With rigid-ion Morse (force field), we obtain for orthorhombic barium titanate (remark: doubtful) a conventional cell volume (Z = 2) of 128.3 Å³ and a volume per atom of 12.83 Å³.
Calculations on MoTi (Cmmm, orthorhombic) with LAK yield a conventional cell volume (4 atoms) of 66.58 Å³.